Formula	Space group	Functional	Remark	Unit cell volume [Å³]	Number of formula units Z
CdFHO	#186	DFT (LDA)	doubtful: it relaxed to a cell whose proportions differ from the given one's by over 8%	88.40	2